formula, symmetry, functional, unit cell volume (10 atoms) [Å³]
LaTiPt2Zn, I-4m2, SevenNet-l3i5 (machine-learned potential), 200.1